DFT results

With HSE06, we obtain for Zn3B4O9 (space group Cmm2) a total magnetic moment per formula unit of 0.00 μB.
Calculations on TiFeRhGa (space group F-43m) with revTPSS yield a total magnetic moment per formula unit of 0.00 μB.
Calculations on TiFe (space group Pm-3m) with r2SCAN+rVV10 yield a total magnetic moment per formula unit of 0.00 μB.
Calculations on Ca4Bi2N (space group I4/mmm) with PBE yield a total magnetic moment per formula unit of 0.00 μB.